First-principles data

r2SCAN, from the optical spectrum run on La4Bi2O (lanthanum bismuth oxide) [I4/mmm] finished: plasma frequency of the Drude term = 2.67 eV
r2SCAN meta-GGA run on TaFe2 [P63/mmc] (remark: without LO-TO splitting) finished: highest phonon wavenumber at q = 0 (without LO–TO splitting) = 393 cm^-1
DFT (PBEsol) run on Sn2TiO4 (tin titanium oxide) [P42/mbc], under uniaxial strain of +1.5% in the [110] direction finished: hole effective mass mh* harmonically averaged over directions = 0.776 m₀, E_strain = 1.000 meV per atom, σ_uniaxial (tensile > 0) = 1.621 GPa
r2SCAN+U run on GaVF4 [C2/c] finished: m*_DOS (electrons) = 13 m₀, effective conduction band density of states (300 K) = 1.2e+21 cm⁻³, energy of the next same-spin conduction band above the lowest conduction band = 0.00 eV, separation between Ec↑ and Ec↓ = 1.31 eV, valence-band hole effective mass = 5.8 m₀, mdh* = 5.4 m₀
r2SCAN+rVV10 run on non-crystalline Si0.65Al0.18Ti0.11Zr0.06Ox (remark: a learned potential made the glass) finished: ρ = 2.64 g/cm^3
r2SCAN meta-GGA run on non-crystalline Si0.68B0.22Al0.1Ox (remark: a learned potential made the glass) finished: total dielectric constant (electronic + ionic) = 4.066
r2SCAN meta-GGA run on TaNb3Be4B4 (tantalum niobium beryllium boride) [P42cm], (1 1 0) surface finished: E_surf = 3.88 J/m^2
r2SCAN+U run on Ca2VO3 (calcium vanadium oxide) [Immm], for T = 300 K finished: heat-carrier mean free path (median) = 69 nm, median speed of heat-carrying phonons = 4.2 km s⁻¹, thermal-conductivity-weighted median phonon lifetime = 15 ps